| Compound | Symmetry | Theory | Unit cell volume [Å³] | Number of atoms in the cell |
|---|---|---|---|---|
| monoclinic W₂SmTlO₈ | C2/c | r2SCAN+rVV10 | 648.5 | 48 |